Computed values

At the HSE level, magnesium scandium hafnium oxide (MgSc2HfO6) [R3, rhombohedral] shows a calculated band gap of 6.4 eV. At the r²SCANh level, Mo2As2O9 [Pbcn] shows a calculated band gap of 2.8 eV.